First-principles data

Crystal  Space group  Case  Theory  Remark  Result
Zr2OsPtBi2 intermetallic  I-42d, no. 122  -  r2SCAN  -  Bi quadrupolar coupling constant CQ (absolute value) 160 MHz; maximum bismuth nuclear quadrupole resonance (NQR) frequency 25.2 MHz
Pt2Zr2S2Te5Se  Cm, no. 8  -  HSE06+D3(BJ)  -  calculated energy band gap 0.0 eV
Mg2VN3 (magnesium vanadium nitride)  Cmc21, no. 36  Mg vacancy (Vac_Mg)  HSE06  -  double acceptor level (1-/2-) above Ev 1.04 eV; double acceptor level (1-/2-) below Ec 2.02 eV
PdSe2 (palladium selenide)  P21/c, no. 14  at 300 K  r2SCAN+rVV10  -  median phonon group velocity (heat-carrying modes, κ_max direction) 2.3 km s⁻¹; κ-weighted median phonon lifetime for transport along the most conductive direction 22 ps
Bi4Te5S  Cm, no. 8  -  r2SCAN+rVV10 and r2SCAN  signs depend on the cell's orientation  piezoelectric strain tensor component d31 -4.3 pC/N; piezoelectric strain tensor component d32 8.5 pC/N; piezoelectric strain tensor component d33 -6.4 pC/N; piezoelectric strain tensor component d35 -15.6 pC/N
CeMg2Si2-type Pd2BaAs2  -  -  r2SCAN  -  number of 5p electrons per barium atom in filled states 6.0; occupied Ba 5p band centre relative to EF -13.61 eV; number of 4d electrons per palladium atom in filled states 9.3; occupied Pd 4d band centre relative to EF -2.69 eV; number of 4s electrons per arsenic atom in filled states 1.7; occupied As 4s band centre relative to EF -11.00 eV
Au8In2Sn intermetallic  Immm, no. 71  -  r2SCAN  -  orbital-resolved DOS at EF for Au 5d (eV⁻¹ per Au atom) 0.088; orbital-resolved DOS at EF for In 5s (eV⁻¹ per In atom) 0.12; orbital-resolved DOS at EF for In 5p (eV⁻¹ per In atom) 0.32; orbital-resolved DOS at EF for Sn 5s (eV⁻¹ per Sn atom) 0.085; orbital-resolved DOS at EF for Sn 5p (eV⁻¹ per Sn atom) 0.50
Sr4NpN5 (strontium neptunium nitride)  I4, no. 79  -  r2SCAN shifted to the HSE06 gap  -  calculated absorption threshold measured from the band-gap energy 0.32 eV; direct absorption edge (α = 10 μm⁻¹) 3.14 eV; optical absorption coefficient for vertical transitions at a wavelength of 589 nm 0.00 per μm; limiting efficiency of a 0.5-micrometre-thick solar cell based on the direct absorption spectrum 8.6 %
La2AgSi (lanthanum silver silicide)  Pmmm, no. 47  -  r2SCAN  -  lattice parameter along the a axis 3.549 Å; b 3.964 Å; cell length c 7.540 Å; density 6.478 g/cc; nearest-neighbor distance averaged over all atoms 3.221 Å
SbXe2F9  Cc  -  r2SCAN+rVV10  -  atomic volume 18 Å3/atom
Li (110)/Mg2V2O7 (001)  -  -  r2SCAN+rVV10  -  minimum atom–atom distance between film and substrate 1.80 Å; interface dipole -1.08 eV
Ce6Mg23Ge (cerium magnesium germanide)  Fm-3m, no. 225  -  r2SCAN  -  bare Drude plasma energy 2.02 eV; lowest volume plasmon energy Ep 11.20 eV; plasmonic figure of merit −ε′/ε″ at 633 nm 0.39; solar absorptivity of the opaque material 34 %; luminous transmittance T_lum for a 10 nm thin film 24 %; avg. Im ε_inter for λ from 800 to 2500 nm 54